DFT results

| Compound | Symmetry | Functional | Conventional cell volume (hexagonal axes) [Å³] | Number of atoms in the cell |
|---|---|---|---|---|
| Sc2SiTe | R-3m | DFT-r2SCAN | 278.1 | 12 |